- gallium arsenide/Ga0.5625In0.4375As heterojunction on a (001) Ga0.5625In0.4375As substrate: HSE06 with spin–orbit coupling conduction-band offset (Ga0.5625In0.4375As minus GaAs) -0.229 eV, valence-band offset (GaAs minus Ga0.5625In0.4375As) 0.132 eV, computed band gap E_g of GaAs 0.806 eV, computed band gap E_g of Ga0.5625In0.4375As 0.710 eV
- LaScMgSn2 [I-4m2]: r²SCAN shear modulus 33.8 GPa, Young's modulus 85.5 GPa, Poisson's ratio ν 0.26, ρ 5.45 g/cm³, K 60.1 GPa, universal anisotropic index 0.09
- K2ZnPH [P21/m, No. 11]: r²SCAN K 3p electron count per atom (filled states) 6.0, centre of gravity of the occupied K 3p states with respect to the top of the valence band -14.19 eV, Zn 3d electron count per atom (filled states) 10, centre of gravity of the occupied Zn 3d states with respect to the top of the valence band -6.54 eV, P 3p electron count per atom (filled states) 4.8, centre of gravity of the occupied P 3p states with respect to the top of the valence band -0.90 eV
- SrAuIn [Pnma], +1.5% biaxial strain in the (001) plane: r²SCAN lattice parameter along the a axis 7.842 Å, lattice parameter b 4.883 Å, length of lattice vector c 8.330 Å, ρ 8.317 g/cm³, mean distance to the closest neighbouring atom 2.981 Å, distance from strontium to the closest atom in its first coordination shell 3.232 Å
- Ga2HfO5 [Cmcm, No. 63]: revTPSS (remark: doubtful: it includes the strain energy of another functional's geometry) formation energy from the elements -2.44 eV/atom
- Ba4PtN [C2/m, No. 12]: r²SCAN+rVV10 second-order elastic constant C11 26.1 GPa, second-order elastic constant C12 5.2 GPa, second-order elastic constant C13 9.1 GPa, second-order elastic constant C22 39.0 GPa, second-order elastic constant C23 16.9 GPa, second-order elastic constant C33 47.0 GPa
- Ti3N4 [R-3m, No. 166]: PBEsol (remark: without LO-TO splitting) top zone-centre optical mode 709 cm⁻¹
- AgAu6Sn [P-6m2]: r²SCAN Ag 4d electron count per atom (filled states) 9.9, Ag 4d-band center vs. E_F (occupied states) -4.62 eV, Au 5d electron count per atom (filled states) 9.7, Au 5d-band center vs. E_F (occupied states) -4.54 eV, Sn 5s electron count per atom (filled states) 1.7, Sn 5s-band center vs. E_F (occupied states) -7.57 eV
- Li4SrN2 [I41/amd, No. 141], electrons as charge carriers: r²SCAN with spin–orbit coupling (PF/τ)_max (600 K) 12 ×10¹⁰ W/(m K² s), (PF/τ)_max (900 K) 24 ×10¹⁰ W/(m K² s)
- PbCdSnS3 [P3m1, No. 156]: PBEsol lattice parameter along the a axis 4.027 Å, length of lattice vector c 9.779 Å, ρ 6.462 g/cm³, mean distance to the closest neighbouring atom 2.806 Å
- Gd2MoO3(SeO3)3 [P-1, No. 2]: r²SCAN bulk modulus B_0 78 GPa
- CuPt-ordered GaAlAs2 [R3m], Eu on Ga's site: r²SCAN with HSE06 band edges (remark: further charges may be stable) E(0/-1) - E_VBM 1.00 eV, E_CBM - E(0/-1) 0.72 eV